DFT results

## CaLa2Pd4Al3 (P-4m2)
r2SCAN meta-GGA results
distance to the convex hull: 77 meV atom⁻¹
cohesive energy Ec: 4.49 eV per atom
electronic DOS g(EF): 0.73 per eV per atom
bare linear specific-heat coefficient γb: 17.2 mJ/(mol K²)
mass density: 6.44 g/cm3

## MnPt3 (P63/mmc)
r2SCAN meta-GGA results
distance to the convex hull: 72 meV atom⁻¹
cohesive energy Ec: 5.51 eV per atom
electronic DOS g(EF): 0.83 per eV per atom
bare linear specific-heat coefficient γb: 7.80 mJ/(mol K²)
mass density: 17.65 g/cm3
formation energy E_f calculated with spin–orbit coupling (SOC): -0.420 eV per atom